DFT results

At the r²SCAN level, PdPt2B (Cmcm) shows an energy above hull of 6 meV/atom, a cohesive energy of 5.66 eV/atom, a states at Fermi level of 0.42 per eV per atom, an unenhanced Sommerfeld coefficient of 3.96 mJ/(mol K²), a density of 15.76 g/cm³ and a formation energy with spin-orbit coupling of -0.225 eV/atom.

According to r²SCAN, IrZn$_{2}$ (No. 123) has an energy above hull of 28 meV/atom, a cohesive energy of 3.62 eV/atom, a states at Fermi level of 0.31 per eV per atom, an unenhanced Sommerfeld coefficient of 2.22 mJ/(mol K²), a density of 10.69 g/cm³ and a formation energy with spin-orbit coupling of -0.260 eV/atom.